r2SCAN predicts that Be8BCl3F16 in Pmm2, No. 25 has a net magnetic moment of 0.00 μB/formula unit.

r2SCAN predicts that AgCuCdSiSe4 in I-4 has a net magnetic moment of 0.00 μB/formula unit.

HSE06+D3 gives ThBeAsN in P4/nmm, No. 129 a net magnetic moment of 0.00 μB/formula unit.

r2SCAN gives ScFe3N in P4/mmm (remark: the magnetic order is undecided) a net magnetic moment of 8.02 μB/formula unit.

HSEsol predicts that Fe7Co2 in P-3m1 has a net magnetic moment of 22.88 μB/formula unit.

PBEsol predicts that CaFe2Si2 in I4/mmm, No. 139 (remark: other calculations of this phase find no net moment) has a net magnetic moment of 1.37 μB/formula unit.

r2SCAN gives Bi4OTe3IF3 in P3m1, No. 156 a net magnetic moment of 0.00 μB/formula unit.

BEEF-vdW gives Cu4AlTe5 in I-4, No. 82 a net magnetic moment of 0.00 μB/formula unit.